According to DFT (r2SCAN), Ni3Ir2Zn4GeSb (space group Cmmm) has a cell volume of 640.2 Å³ and a number of formula units Z of 4.
At the PBE+D3(BJ) level, HfZrSe3O3 (space group Pm) shows a cell volume V (Z = 1) of 146.8 Å³.
According to hybrid DFT (HSE06), Mo2Rh (space group Cmme) has a unit cell volume (12 atoms) of 178.3 Å³.
According to DFT (PBEsol), ScNi4Au (space group F-43m) has a cell volume (Z = 4) of 304.0 Å³ and a volume per atom of 12.67 Å³.
According to r²SCAN+U, MgFeTi4O10 (space group Amm2) has a volume of the unit cell (32 atoms) of 368.3 Å³.
At the SevenNet-0 (machine-learned potential) level, InGaAlN3 (space group Cm) shows a volume of the conventional unit cell of 151.4 Å³, a number of formula units Z of 2 and a volume per atom of 12.62 Å³.
According to r²SCAN+rVV10, Ca3Rh2Bi4 (space group C2/m) has a cell volume V (Z = 2) of 474.7 Å³ and a volume per atom of 26.37 Å³.
At the DFT (PBEsol) level, TiVCN (space group P3m1) shows a unit cell volume of 37.24 Å³ and a number of formula units Z of 1.
According to DFT (LDA), Na4Rh2HgSi (space group R3m) has a unit cell volume (hexagonal axes) of 402.1 Å³ and a number of atoms in the cell of 24.
According to optPBE-vdW, ScCdIn2 (space group P4/mmm) has a unit-cell volume of 91.03 Å³ and a number of atoms in the cell of 4.
According to DFT (r2SCAN), sodium lanthanum oxide (NaLaO2) (space group R3m) has a volume of the unit cell (hexagonal axes) of 203.0 Å³, a number of atoms in the cell of 12 and a volume per atom of 16.92 Å³.
According to PET-OMat-S (machine-learned potential), AgSnBi (space group Cm) has a unit cell volume of 168.4 Å³ and a number of formula units Z of 2.
At the DFT (r2SCAN) level, α-V2O5 (space group Pmmn) shows a cell volume V of 175.8 Å³ and a number of formula units Z of 2.
At the PET-MAD-S 1.6 (machine-learned potential) level, silicon mononitride (SiN) (space group Pnnm) shows a unit cell volume of 99.69 Å³, a number of formula units Z of 4 and a volume per atom of 12.46 Å³.
At the hybrid DFT (HSE06) level, 4H-zinc sulfide shows a unit cell volume of 159.8 Å³ and a number of atoms in the cell of 8.
According to DFT (r2SCAN), Li2Cu5Si4O14 (space group P-1) has a volume of the unit cell of 270.8 Å³, a number of formula units Z of 1 and a volume per atom of 10.83 Å³.
According to DFT (PBE), α-cadmium indium selenide has a volume of the unit cell of 212.2 Å³ and a number of atoms in the cell of 7.
At the DFT (PBE) level, Si2CGe (space group P3m1) shows a cell volume V (Z = 4) of 246.4 Å³.
According to PET-OMat-S (machine-learned potential), BaSrIrAl (space group Cm) has a unit cell volume of 277.6 Å³ and a number of formula units Z of 2.
According to DFT (r2SCAN), Cs2SeF2Br4 (space group I4/mmm) has a unit cell volume of 597.4 Å³ and a number of atoms in the cell of 18.
According to DFT (r2SCAN), FeNi2Ga (space group P4/mmm) (remark: doubtful) has a unit-cell volume (Z = 1) of 46.65 Å³.
According to PET-OMAD-S (machine-learned potential), HgZn3Se3Te (space group Pmm2) has a volume of the unit cell (8 atoms) of 202.0 Å³.
At the DFT (r2SCAN) level, tungsten diarsenide (WAs2) (space group I4/mcm) shows a unit cell volume (Z = 4) of 201.7 Å³.
At the r²SCAN+rVV10 level, Ca3Pm2UAs6 (space group C2/m) shows a unit cell volume (24 atoms) of 620.9 Å³.
According to DFT (r2SCAN), Ga8P3As5 (space group P2) has a unit cell volume (16 atoms) of 348.1 Å³.
At the DFT (r2SCAN) level, Sn2Ge3Si7 (space group Cm) shows a unit cell volume of 547.3 Å³, a number of atoms in the cell of 24 and a volume per atom of 22.80 Å³.
According to DFT (PBE), InGa2Sb3 (space group Imm2) has a volume of the conventional unit cell (Z = 2) of 384.9 Å³.
According to DFT (r2SCAN), Sc2Hf8Sn2N9 (space group P4/mmm) has a volume of the conventional unit cell (Z = 1) of 289.4 Å³.
At the GFN1-xTB (tight binding) level, Be3ZnSe4 (space group P-43m) shows a conventional cell volume of 149.6 Å³ and a number of atoms in the cell of 8.
At the DFT (r2SCAN) level, V19S36 (space group P1) shows a volume of the conventional unit cell of 1004 Å³, a number of formula units Z of 1 and a volume per atom of 18.25 Å³.
According to DFT (r2SCAN), Al2In2SbTe3 (space group Imm2) has a volume of the conventional unit cell (Z = 2) of 434.5 Å³.
According to BLYP, CdO (space group P42/mnm) has a volume of the conventional unit cell of 144.9 Å³ and a number of atoms in the cell of 8.